Computed values

Compound, Space group, Method, Remark, Result
Ag₂Ga₂GeO₆, "C2/m, no. 12", hybrid DFT (HSE06), -, volume of the conventional unit cell 279.6 Å³; number of formula units Z 2
NiGaAl₂, "Pnma, no. 62", DFT (r2SCAN), -, unit cell volume (Z = 4) 231.2 Å³
LaTaNbIr2, I-4m2, DFT-PBEsol, -, unit cell volume (10 atoms) 207.7 Å³
CH₇Ga₃O, "P-1, no. 2", r2SCAN+D3(BJ), -, unit cell volume 353.5 Å³; number of formula units Z 2
A15 Cr₃Pt, "Pm-3n, no. 223", AM05, -, volume of the conventional unit cell 97.87 Å³; number of atoms in the cell 8
BaPbIrO₄, "I4mm, no. 107", DFT-PBEsol, -, cell volume 202.5 Å³; number of atoms in the cell 14
Ga2Al4As3Bi3, P3m1, r2SCAN+D3(BJ), -, unit-cell volume (Z = 1) 324.7 Å³; volume per atom 27.06 Å³
Sr₂Cu₂ZnO₂S₂, "I4/mmm, no. 139", LDA+U, -, cell volume 259.9 Å³; number of atoms in the cell 18; volume per atom 14.44 Å³
Ni4AgCuSn2, P4/mmm, PET-OMat-S (machine-learned potential), -, unit cell volume (8 atoms) 112.1 Å³
In₅PN₂Sb₂, "C2/m, no. 12", DFT (r2SCAN), doubtful: it relaxed to a cell whose proportions differ from the given one's by over 8%, conventional cell volume (20 atoms) 409.8 Å³
MnInAl2, I4/mmm, DFT-PBEsol, -, cell volume (Z = 2) 125.0 Å³
NiZrO₃, "R-3, no. 148", rigid-ion Morse (force field), -, unit cell volume (hexagonal axes) 352.5 Å³; number of formula units Z 6
ThOS, "P4/nmm, no. 129", DFT (r2SCAN), -, volume of the unit cell (6 atoms) 107.1 Å³; volume per atom 17.85 Å³
Al₆P₂AsSb₃, "P3m1, no. 156", DFT-PBEsol, -, unit-cell volume (Z = 1) 300.2 Å³
VS2, P63mc, rev-vdW-DF2, -, cell volume V (6 atoms) 101.3 Å³
Ba₄SnSiO₈, "Pm, no. 6", r2SCAN+rVV10, -, volume of the conventional unit cell 253.2 Å³; number of formula units Z 1; volume per atom 18.09 Å³